Simulation summary

Fm-3m Ag(110) on Ama2 Sr2SnS4(010) was studied in r2SCAN+rVV10, where its shortest distance across equals 2.53 Å and its interface dipole equals 1.03 eV.
Within r2SCAN+rVV10, a tetragonal MoO₂(001)/SrF₂(111) stack is found to have a shortest distance across of 2.15 Å and an interface dipole of 0.99 eV.
Within r2SCAN+rVV10, a MoP(101̄1)/rhombohedral LaAlO₃(112̄0) stack is found to have a shortest distance across of 2.06 Å and an interface dipole of 1.15 eV.
Within r2SCAN+rVV10, a MgPSe₃(0001)/Si(111) stack is found to have a shortest distance across of 2.35 Å.
Within r2SCAN+rVV10, a CoGe₂(201)/SiO₂(100) (P4₃2₁2) stack is found to have a shortest distance across of 1.81 Å.
a Nb(100)/Ba₄As₂O(001) stack was studied in r2SCAN+rVV10, where its shortest distance across equals 2.66 Å and its interface dipole equals 1.55 eV.
Within r2SCAN+rVV10, Fd-3m LuRh2(110) on F-43m BN(110) is found to have a shortest distance across of 2.24 Å and an interface dipole of -0.642 eV.
Within r2SCAN+rVV10, a SiC(111)B (F4̄3m)/Hf₂N₂S(0001) stack is found to have a shortest distance across of 1.54 Å.
a hexagonal YSi₂(101̄1)/P(010) stack was studied in r2SCAN+rVV10, where its shortest distance across equals 2.55 Å and its interface dipole equals -0.38 eV.
Within r2SCAN+rVV10, a VRh₃(110)/HfSiO₄(101) stack is found to have a shortest distance across of 1.97 Å and an interface dipole of 1.07 eV.
Within r2SCAN+rVV10, a TiAlN₂(001) [rock salt (100)]/K₂SO₄(001) stack is found to have a shortest distance across of 2.44 Å and an interface dipole of 1.55 eV.
a WN(0001)/PdF₄(100) stack was studied in r2SCAN+rVV10, where its shortest distance across equals 1.82 Å and its interface dipole equals -5.26 eV.
a MgI₂(0001)/Si(111) stack was studied in r2SCAN+rVV10, where its shortest distance across equals 3.50 Å.
Within r2SCAN+rVV10, a LaMg₃(100)/Bi₂Te₂S(0001) stack is found to have a shortest distance across of 2.75 Å.
a LiPb(011̄2)/AgAlS₂(101) stack was studied in r2SCAN+rVV10, where its shortest distance across equals 2.38 Å and its interface dipole equals -0.955 eV.
Within r2SCAN+rVV10, a Cu₃Al(001)/AgBr(100) stack is found to have a shortest distance across of 2.46 Å and an interface dipole of -0.98 eV.